Q: What does LDA give for NbPtCuAl (F-43m, #216)?
A: The volume of the unit cell (Z = 4) is 231.2 Å³.

Q: What does r²SCAN+rVV10 give for HfTaAs2 (P-6m2)?
A: The unit cell volume is 73.68 Å³ and the number of atoms in the cell is 4.

Task: estimate the r²SCAN result for Y2Ga (I4/mcm, #140).
Answer: unit-cell volume 326.4 Å³ and number of atoms in the cell 12

Q: What does optPBE-vdW give for BaPdZnSi (R3m)?
A: The unit cell volume (hexagonal axes) is 289.5 Å³ and the number of formula units Z is 3.

Task: estimate the r²SCAN result for BaGdScO4 (P4/nmm, #129).
Answer: conventional cell volume 210.6 Å³ and number of formula units Z 2

Q: What does r²SCAN give for Ti2NbSn (Cmcm, #63)?
A: The unit cell volume (16 atoms) is 287.7 Å³ and the volume per atom is 17.98 Å³.

Q: What does r²SCAN+rVV10 give for HgGeBi2 (I-42d)?
A: The volume of the unit cell is 550.6 Å³ and the number of formula units Z is 4.

Task: estimate the SevenNet-0 (machine-learned potential) result for Y4N3 (I4/mmm, #139).
Answer: cell volume 241.8 Å³ and number of formula units Z 2

Task: estimate the LDA result for InGaSSe (P3m1, #156).
Answer: unit cell volume 96.06 Å³ and number of atoms in the cell 4

Task: estimate the r²SCAN+rVV10 result for Os2B3 (P63/mmc, #194).
Answer: unit-cell volume (10 atoms) 95.11 Å³

Task: estimate the r²SCAN result for Ce2SbO2 (I4/mmm).
Answer: unit cell volume (10 atoms) 205.8 Å³ and volume per atom 20.58 Å³

Task: estimate the BEEF-vdW result for TiFe2Si (Fm-3m, #225).
Answer: unit cell volume 184.2 Å³, number of formula units Z 4 and volume per atom 11.51 Å³